Pt₇RhLa₂Ge [No. 38]
functional: DFT (r2SCAN)
first-neighbor distance r(Pt–Ge): 2.35 Å
first-neighbor distance r(Rh–Ge): 2.49 Å
shortest Pt–Pt bond length: 2.66 Å
first-neighbor distance r(La–Pt): 3.07 Å

La₆Si₂AsI₃ [No. 12]
functional: r2SCAN+rVV10
volume per atom: 33 Å³ per atom

Zr6FeRh5 [Cmmm]
functional: DFT (r2SCAN)
partial DOS of Zr 4d states at EF per eV and Zr atom: 0.72
partial DOS of Fe 3d states at EF per eV and Fe atom: 0.40
partial DOS of Rh 4d states at EF per eV and Rh atom: 0.63

TcTl₃F₇ [No. 8]
functional: r2SCAN+rVV10 shifted to the HSE06 gap
direct-transition absorption onset at α = 1 × 10⁴ cm⁻¹: 3.93 eV
calculated blueshift of the absorption onset from the bandgap: 0.08 eV
direct-transition absorption onset at α = 10 × 10⁴ cm⁻¹: 4.88 eV
direct-transition absorption coefficient α(589 nm): 0.00 per μm
ideal PCE at 0.5 μm absorber thickness (direct transitions only): 0.1 %